Computed values

Within r²SCAN+U, BiVO3F (P21/c) is found to have a saturation magnetisation μ_0M_s of 0.14 T.
V$_{2}$LiBr$_{8}$ (#12) was studied in r²SCAN+U+rVV10, where its saturation magnetisation μ_0M_s equals 0.10 T and its P(E$_{F}$) equals 100 %.
TcRbCl$_{6}$ (#166) was studied in r²SCAN+rVV10, where its saturation magnetisation μ_0M_s equals 0.11 T and its P(E$_{F}$) equals 100 %.
ScMnO$_{3}$ (#14) was studied in r²SCAN+U, where its saturation magnetisation μ_0M_s equals 0.88 T.